{"compound": "AsCdISr", "space_group": "R3̄m", "method": "rVV10", "lowest q = 0 optical phonon frequency ν_opt (minus sign if imaginary) [cm⁻¹]": 26.40}
{"compound": "Cl₄SSc₄Se₃", "space_group": "Fmm2", "system": "-1% equibiaxial strain in (001)", "method": "HSE06+D3(BJ)", "lowest q = 0 optical phonon frequency ν_opt (minus sign if imaginary) [cm⁻¹]": 82.63}